First-principles data

crystal	space group	case	method	result
Ir2Si	Pnma	at 600 K	r2SCAN	cubic-to-harmonic force ratio in percent at classical thermal displacements 24; percent 4-phonon contribution to τ⁻¹ of heat-carrying phonons 11; coherence contribution to lattice thermal conductivity in percent 8
Cd2P3Cl	C2/c	at 300 K	r2SCAN	cubic-to-harmonic force ratio in percent at classical thermal displacements 17; percent 4-phonon contribution to τ⁻¹ of heat-carrying phonons 22; coherence contribution to lattice thermal conductivity in percent 6
MnPdAsO6	C2/c	at 600 K	r²SCAN+U	cubic-to-harmonic force ratio in percent at classical thermal displacements 17; percent 4-phonon contribution to τ⁻¹ of heat-carrying phonons 5; coherence contribution to lattice thermal conductivity in percent 9
half-Heusler ZrRhSb	-	at 600 K	r2SCAN	cubic-to-harmonic force ratio in percent at classical thermal displacements 18; percent 4-phonon contribution to τ⁻¹ of heat-carrying phonons 11; coherence contribution to lattice thermal conductivity in percent 1
MgInGaS4	I-4	at 300 K	r2SCAN	cubic-to-harmonic force ratio in percent at classical thermal displacements 19; percent 4-phonon contribution to τ⁻¹ of heat-carrying phonons 7; coherence contribution to lattice thermal conductivity in percent 1
Sr2CdAs2	Cmc21	at 300 K	r²SCAN+rVV10	cubic-to-harmonic force ratio in percent at classical thermal displacements 19; percent 4-phonon contribution to τ⁻¹ of heat-carrying phonons 5; coherence contribution to lattice thermal conductivity in percent 7
AgTa3O8	Ibam	at 300 K	r2SCAN	cubic-to-harmonic force ratio in percent at classical thermal displacements 12; percent 4-phonon contribution to τ⁻¹ of heat-carrying phonons 13; coherence contribution to lattice thermal conductivity in percent 26
AgInSiSe4	I-4	at 600 K	r²SCAN+rVV10	cubic-to-harmonic force ratio in percent at classical thermal displacements 27; percent 4-phonon contribution to τ⁻¹ of heat-carrying phonons 33; coherence contribution to lattice thermal conductivity in percent 18
β-Li3PO4	Pmn2_1	at 600 K	r2SCAN	cubic-to-harmonic force ratio in percent at classical thermal displacements 21; percent 4-phonon contribution to τ⁻¹ of heat-carrying phonons 12; coherence contribution to lattice thermal conductivity in percent 10
Cu2ZnSiSe2S2	C2	at 600 K	r2SCAN	cubic-to-harmonic force ratio in percent at classical thermal displacements 29; percent 4-phonon contribution to τ⁻¹ of heat-carrying phonons 21; coherence contribution to lattice thermal conductivity in percent 6
double perovskite Sr2GdRuO6	-	at 600 K	r2SCAN	cubic-to-harmonic force ratio in percent at classical thermal displacements 21; percent 4-phonon contribution to τ⁻¹ of heat-carrying phonons 18; coherence contribution to lattice thermal conductivity in percent 32
titanite-type CaSi2O5	C2/c	at 300 K	r2SCAN	cubic-to-harmonic force ratio in percent at classical thermal displacements 12; percent 4-phonon contribution to τ⁻¹ of heat-carrying phonons 4; coherence contribution to lattice thermal conductivity in percent 5
MgTe6O13	R-3	at 600 K	r2SCAN	cubic-to-harmonic force ratio in percent at classical thermal displacements 21; percent 4-phonon contribution to τ⁻¹ of heat-carrying phonons 19; coherence contribution to lattice thermal conductivity in percent 55
CuCrHfS4	Imma	at 300 K	r2SCAN	cubic-to-harmonic force ratio in percent at classical thermal displacements 19; percent 4-phonon contribution to τ⁻¹ of heat-carrying phonons 8; coherence contribution to lattice thermal conductivity in percent 3
Cu4ZnFeGe2S8	Amm2	at 600 K	r2SCAN	cubic-to-harmonic force ratio in percent at classical thermal displacements 30; percent 4-phonon contribution to τ⁻¹ of heat-carrying phonons 25; coherence contribution to lattice thermal conductivity in percent 7
CaZn2P2	P-3m1	at 300 K	r2SCAN	cubic-to-harmonic force ratio in percent at classical thermal displacements 21; percent 4-phonon contribution to τ⁻¹ of heat-carrying phonons 7; coherence contribution to lattice thermal conductivity in percent 2
ZnCrTiS4	Imma	at 300 K	r2SCAN	cubic-to-harmonic force ratio in percent at classical thermal displacements 19; percent 4-phonon contribution to τ⁻¹ of heat-carrying phonons 7; coherence contribution to lattice thermal conductivity in percent 2
ordered SnSe0.5S0.5	P2_1/m	at 300 K	r²SCAN+rVV10	cubic-to-harmonic force ratio in percent at classical thermal displacements 23; percent 4-phonon contribution to τ⁻¹ of heat-carrying phonons 13; coherence contribution to lattice thermal conductivity in percent 5
CdAs2	Pna2_1	at 600 K	r²SCAN+rVV10	cubic-to-harmonic force ratio in percent at classical thermal displacements 26; percent 4-phonon contribution to τ⁻¹ of heat-carrying phonons 22; coherence contribution to lattice thermal conductivity in percent 5
CuCo4AlSe8	F-43m	at 600 K	r2SCAN	cubic-to-harmonic force ratio in percent at classical thermal displacements 21; percent 4-phonon contribution to τ⁻¹ of heat-carrying phonons 8; coherence contribution to lattice thermal conductivity in percent 4
α-P3N5	C2/c	at 300 K	r2SCAN	cubic-to-harmonic force ratio in percent at classical thermal displacements 11; percent 4-phonon contribution to τ⁻¹ of heat-carrying phonons 28; coherence contribution to lattice thermal conductivity in percent 6
TaMoN	P4/nmm	at 300 K	r2SCAN	cubic-to-harmonic force ratio in percent at classical thermal displacements 11; percent 4-phonon contribution to τ⁻¹ of heat-carrying phonons 8; coherence contribution to lattice thermal conductivity in percent 0.00
Cs6InAs3	P2_1/m	at 300 K	r²SCAN+rVV10	cubic-to-harmonic force ratio in percent at classical thermal displacements 26; percent 4-phonon contribution to τ⁻¹ of heat-carrying phonons 15; coherence contribution to lattice thermal conductivity in percent 34
GaO	Imm2	at 300 K	r2SCAN	cubic-to-harmonic force ratio in percent at classical thermal displacements 17; percent 4-phonon contribution to τ⁻¹ of heat-carrying phonons 9; coherence contribution to lattice thermal conductivity in percent 0.00
Ba2Ag2ThSe5	C2/m	at 300 K	r²SCAN+rVV10	cubic-to-harmonic force ratio in percent at classical thermal displacements 22; percent 4-phonon contribution to τ⁻¹ of heat-carrying phonons 13; coherence contribution to lattice thermal conductivity in percent 12
LiSmEu2O4	Pnma	at 600 K	r2SCAN	cubic-to-harmonic force ratio in percent at classical thermal displacements 26; percent 4-phonon contribution to τ⁻¹ of heat-carrying phonons 13; coherence contribution to lattice thermal conductivity in percent 26
Ca6VN5	P63/mcm	at 300 K	r2SCAN	cubic-to-harmonic force ratio in percent at classical thermal displacements 16; percent 4-phonon contribution to τ⁻¹ of heat-carrying phonons 20; coherence contribution to lattice thermal conductivity in percent 14
K2Pd(SO4)2	P-1	at 300 K	r2SCAN	cubic-to-harmonic force ratio in percent at classical thermal displacements 15
CrB-type VB	Cmcm	at 300 K	r2SCAN	cubic-to-harmonic force ratio in percent at classical thermal displacements 10; percent 4-phonon contribution to τ⁻¹ of heat-carrying phonons 1; coherence contribution to lattice thermal conductivity in percent 0.00
Ba3MoO6	R-3	at 300 K	r2SCAN	cubic-to-harmonic force ratio in percent at classical thermal displacements 17; percent 4-phonon contribution to τ⁻¹ of heat-carrying phonons 5; coherence contribution to lattice thermal conductivity in percent 12
MgGaON	Pca2_1	at 300 K	r2SCAN	cubic-to-harmonic force ratio in percent at classical thermal displacements 16; percent 4-phonon contribution to τ⁻¹ of heat-carrying phonons 3; coherence contribution to lattice thermal conductivity in percent 0.00
V2B3	Cmcm	at 600 K	r2SCAN	cubic-to-harmonic force ratio in percent at classical thermal displacements 17; percent 4-phonon contribution to τ⁻¹ of heat-carrying phonons 2; coherence contribution to lattice thermal conductivity in percent 2